First-principles data

IrAsTe (space group Pmn2_1, orthorhombic) was studied in r²SCAN, where its volume of the unit cell (6 atoms) equals 123.9 Å³.
CrPd6Au2 (space group P4_2/mnm, tetragonal) was studied in r²SCAN, where its volume of the conventional unit cell equals 277.4 Å³, its number of formula units Z equals 2 and its volume per atom equals 15.41 Å³.
CuCdFe4O8 (space group Cm, monoclinic) was studied in r2SCAN+U, where its cell volume V equals 315.3 Å³ and its number of atoms in the cell equals 28.
Within PBEsol, RbSm2CuSe4 (space group Cmcm, orthorhombic) is found to have a conventional cell volume of 844.8 Å³ and a number of atoms in the cell of 32.
Within LAK, B2 RuAl (space group Pm-3m, cubic) is found to have a cell volume of 27.29 Å³ and a number of formula units Z of 1.
Within PBE, Rb2NiTe2 (space group Immm) is found to have a unit cell volume (Z = 2) of 349.0 Å³ and a volume per atom of 34.90 Å³.
Within LDA, Cd2HgZnTe4 (space group Pm) is found to have a unit cell volume of 256.0 Å³, a number of formula units Z of 1 and a volume per atom of 32.00 Å³.
Pb3Zr2O7 (space group I4/mmm, tetragonal) was studied in MACE-MPA-0 (machine-learned potential), where its volume of the unit cell equals 375.7 Å³ and its number of formula units Z equals 2.
LaCu2P2 (space group P-3m1) was studied in r²SCAN, where its unit cell volume (Z = 1) equals 92.10 Å³.
Within rVV10, Xe (space group Fm-3m, cubic) is found to have a unit cell volume (4 atoms) of 217.2 Å³ and a volume per atom of 54.30 Å³.
ScTiTaO6 (space group P42nm) was studied in MACE-MPA-0+D3(BJ) (machine-learned potential), where its unit-cell volume equals 206.9 Å³ and its number of atoms in the cell equals 18.
Within r²SCAN, In2ZnHfN4 (space group Pm, monoclinic) is found to have a unit cell volume (8 atoms) of 116.5 Å³ and a volume per atom of 14.56 Å³.
Ti6BSb2 (space group P-62m, hexagonal) was studied in r²SCAN, where its conventional cell volume (Z = 1) equals 149.9 Å³.
Within PBEsol, CdZnSn2O6 (space group R3, rhombohedral) is found to have a cell volume V (hexagonal axes) of 366.1 Å³ and a number of atoms in the cell of 30.
Cs2Ac2NpS6 (space group C2/m, monoclinic) was studied in r2SCAN+rVV10, where its cell volume (22 atoms) equals 781.9 Å³.
MnO (space group P3) was studied in r2SCAN+U, where its cell volume (Z = 19) equals 504.3 Å³.